ordered Hf0.5Zr1.5Co (Fmm2)
functional: r2SCAN
convex hull distance ΔE_hull: 68 meV/atom
cohesive energy: 5.66 eV atom⁻¹
total DOS at the Fermi energy: 0.79 per eV per atom
Sommerfeld parameter γ from the bare DOS at E_F: 5.55 mJ/(mol K²)
density ρ: 8.55 g/cm^3
SOC-corrected formation energy: -0.180 eV atom⁻¹

Ti4Pd2Zn5 (P2/m)
functional: r2SCAN
convex hull distance ΔE_hull: 97 meV/atom
cohesive energy: 3.43 eV atom⁻¹
total DOS at the Fermi energy: 0.48 per eV per atom
Sommerfeld parameter γ from the bare DOS at E_F: 12.5 mJ/(mol K²)
density ρ: 7.16 g/cm^3

SrAu3Sb (Cmcm)
functional: r²SCAN+rVV10
convex hull distance ΔE_hull: 78 meV/atom
cohesive energy: 3.76 eV atom⁻¹
total DOS at the Fermi energy: 0.35 per eV per atom
Sommerfeld parameter γ from the bare DOS at E_F: 4.10 mJ/(mol K²)
density ρ: 11.12 g/cm^3
SOC-corrected formation energy: -0.523 eV atom⁻¹

Cr3Al4 (I4/mmm)
functional: r2SCAN
convex hull distance ΔE_hull: 115 meV/atom
cohesive energy: 3.65 eV atom⁻¹
total DOS at the Fermi energy: 0.34 per eV per atom
Sommerfeld parameter γ from the bare DOS at E_F: 5.60 mJ/(mol K²)
density ρ: 4.53 g/cm^3

Ba12RhAu6 (R-3)
functional: r2SCAN
convex hull distance ΔE_hull: 9 meV/atom
cohesive energy: 3.21 eV atom⁻¹
total DOS at the Fermi energy: 0.61 per eV per atom
Sommerfeld parameter γ from the bare DOS at E_F: 27.4 mJ/(mol K²)
density ρ: 5.98 g/cm^3
SOC-corrected formation energy: -0.559 eV atom⁻¹

Mg4Pd3Pt (R-3m)
functional: r2SCAN
convex hull distance ΔE_hull: 1 meV/atom
cohesive energy: 3.88 eV atom⁻¹
total DOS at the Fermi energy: 0.36 per eV per atom
Sommerfeld parameter γ from the bare DOS at E_F: 6.80 mJ/(mol K²)
density ρ: 8.13 g/cm^3
SOC-corrected formation energy: -0.759 eV atom⁻¹

Ba3AgAl4 (Pmmn)
functional: r2SCAN
convex hull distance ΔE_hull: 46 meV/atom
cohesive energy: 3.17 eV atom⁻¹
total DOS at the Fermi energy: 0.35 per eV per atom
Sommerfeld parameter γ from the bare DOS at E_F: 6.56 mJ/(mol K²)
density ρ: 4.07 g/cm^3

V6CoRh5 (Immm)
functional: r2SCAN
convex hull distance ΔE_hull: 54 meV/atom
cohesive energy: 5.34 eV atom⁻¹
total DOS at the Fermi energy: 0.94 per eV per atom
Sommerfeld parameter γ from the bare DOS at E_F: 26.6 mJ/(mol K²)
density ρ: 9.19 g/cm^3